DFT results

Task: estimate the DFT (r2SCAN) result for DyAl2C2 (P-3m1).
Answer: unit cell volume (5 atoms) 63.65 Å³

Q: What does HSEsol give for Y4Pd2ZnGa (R-3m)?
A: The unit cell volume (hexagonal axes) is 519.2 Å³ and the number of atoms in the cell is 24.

Task: estimate the PET-OMat-S (machine-learned potential) result for tetragonal hafnium niobium vanadium germanide Hf4NbVGe4 (P4/m, No. 83).
Answer: unit cell volume 178.5 Å³, number of formula units Z 1 and volume per atom 17.85 Å³

Task: estimate the MACE-MPA-0 (machine-learned potential) result for monoclinic lanthanum yttrium thallium sulfide LaYTl2S4 (P2/m, No. 10).
Answer: unit cell volume (Z = 1) 226.3 Å³